crystal, space group, system, theory, result
CaMn2As2, P-3m1, at 300 K, DFT-r2SCAN, cubic-to-harmonic force ratio in percent at classical thermal displacements 20; 100 × τ_4ph⁻¹/τ_total⁻¹ for heat-carrying modes 7; percentage contribution of tunneling to thermal conductivity 1
Ga2TeS2, Cc, at 300 K, r²SCAN+rVV10, cubic-to-harmonic force ratio in percent at classical thermal displacements 18; 100 × τ_4ph⁻¹/τ_total⁻¹ for heat-carrying modes 16; percentage contribution of tunneling to thermal conductivity 2
SrTiGe2O7, C2, at 600 K, DFT-r2SCAN, cubic-to-harmonic force ratio in percent at classical thermal displacements 21; 100 × τ_4ph⁻¹/τ_total⁻¹ for heat-carrying modes 18; percentage contribution of tunneling to thermal conductivity 34
CsVO3, Pbcm, at 300 K, DFT-r2SCAN, cubic-to-harmonic force ratio in percent at classical thermal displacements 16
Y2BeO4, Pnma, at 300 K, DFT-r2SCAN, cubic-to-harmonic force ratio in percent at classical thermal displacements 14; 100 × τ_4ph⁻¹/τ_total⁻¹ for heat-carrying modes 16; percentage contribution of tunneling to thermal conductivity 13
Ca5CoO6, C2/m, at 300 K, r²SCAN+U, cubic-to-harmonic force ratio in percent at classical thermal displacements 14; 100 × τ_4ph⁻¹/τ_total⁻¹ for heat-carrying modes 22
Sr2NH (strontium nitride hydride), R-3m, at 300 K, DFT-r2SCAN, cubic-to-harmonic force ratio in percent at classical thermal displacements 17; 100 × τ_4ph⁻¹/τ_total⁻¹ for heat-carrying modes 6; percentage contribution of tunneling to thermal conductivity 2
SrO3, Aea2, at 300 K, DFT-r2SCAN, cubic-to-harmonic force ratio in percent at classical thermal displacements 21
Ca5Ga6O14, Cmc21, at 600 K, DFT-r2SCAN, cubic-to-harmonic force ratio in percent at classical thermal displacements 24; 100 × τ_4ph⁻¹/τ_total⁻¹ for heat-carrying modes 20; percentage contribution of tunneling to thermal conductivity 58
Li6TeO6 (lithium orthotellurate), R-3, at 300 K, DFT-r2SCAN, cubic-to-harmonic force ratio in percent at classical thermal displacements 17; 100 × τ_4ph⁻¹/τ_total⁻¹ for heat-carrying modes 23; percentage contribution of tunneling to thermal conductivity 17
CdBeTe2, Pmc21, at 300 K, r²SCAN+rVV10, cubic-to-harmonic force ratio in percent at classical thermal displacements 21; 100 × τ_4ph⁻¹/τ_total⁻¹ for heat-carrying modes 13; percentage contribution of tunneling to thermal conductivity 1
RbLi2Ga2(BO3)3, P2/c, at 600 K, DFT-r2SCAN, cubic-to-harmonic force ratio in percent at classical thermal displacements 21
Mg6Ge2Si, Immm, at 300 K, DFT-r2SCAN, cubic-to-harmonic force ratio in percent at classical thermal displacements 19; 100 × τ_4ph⁻¹/τ_total⁻¹ for heat-carrying modes 6; percentage contribution of tunneling to thermal conductivity 5
moganite-type aluminium phosphate, -, at 600 K, DFT-r2SCAN, cubic-to-harmonic force ratio in percent at classical thermal displacements 18
Rb2ZnGeSe4, I-42m, at 300 K, r²SCAN+rVV10, cubic-to-harmonic force ratio in percent at classical thermal displacements 21; 100 × τ_4ph⁻¹/τ_total⁻¹ for heat-carrying modes 11; percentage contribution of tunneling to thermal conductivity 6
CuAl3Se5, P1, at 600 K, DFT-r2SCAN, cubic-to-harmonic force ratio in percent at classical thermal displacements 26; 100 × τ_4ph⁻¹/τ_total⁻¹ for heat-carrying modes 17; percentage contribution of tunneling to thermal conductivity 6